ThNbRh [P4/nmm] / r²SCAN+rVV10 / magnetic moment 0.00 μB/formula unit